{"formula": "Fe2 In1 Sc6", "sg": "Immm", "xc": "DFT-r2SCAN", "closest Fe–Fe contact distance [angstrom]": 2.19, "distance between the nearest scandium and iron atoms [angstrom]": 2.62, "distance between the nearest scandium and indium atoms [angstrom]": 2.96}
{"formula": "Fe", "sg": "P63/mmc", "xc": "DFT-r2SCAN", "closest Fe–Fe contact distance [angstrom]": 2.56}
{"formula": "Br6 Ga2 In1 Ti1", "sg": "P-1", "xc": "r2SCAN+U+rVV10", "distance between the nearest titanium and bromine atoms [angstrom]": 2.57, "distance between the nearest gallium and bromine atoms [angstrom]": 2.66, "distance between the nearest indium and gallium atoms [angstrom]": 3.14}
{"formula": "Nb4 Ru5 V1", "sg": "P4/mmm", "xc": "DFT-r2SCAN", "distance between the nearest vanadium and ruthenium atoms [angstrom]": 2.56, "distance between the nearest niobium and ruthenium atoms [angstrom]": 2.67}
{"formula": "Ce3 S8 Sn1 Tl3", "sg": "R-3m", "xc": "r2SCAN+rVV10", "distance between the nearest tin and sulfur atoms [angstrom]": 2.65, "distance between the nearest cerium and sulfur atoms [angstrom]": 2.82, "distance between the nearest thallium and sulfur atoms [angstrom]": 3.22}
{"formula": "B36 C1 Ca2 Si9", "sg": "Cm", "xc": "DFT-r2SCAN", "distance between the nearest boron and carbon atoms [angstrom]": 1.64, "closest B–B contact distance [angstrom]": 1.69, "distance between the nearest silicon and carbon atoms [angstrom]": 1.81, "distance between the nearest silicon and boron atoms [angstrom]": 1.97, "closest Si–Si contact distance [angstrom]": 2.35, "distance between the nearest calcium and boron atoms [angstrom]": 2.76}
{"formula": "Bi2 Ge1 Ti6", "sg": "P-62m", "xc": "DFT-r2SCAN", "distance between the nearest titanium and germanium atoms [angstrom]": 2.53, "distance between the nearest titanium and bismuth atoms [angstrom]": 2.82}
{"formula": "Al4 Cu2 Pd1", "sg": "I4/mmm", "xc": "DFT-r2SCAN", "distance between the nearest copper and aluminum atoms [angstrom]": 2.56, "distance between the nearest palladium and aluminum atoms [angstrom]": 2.56}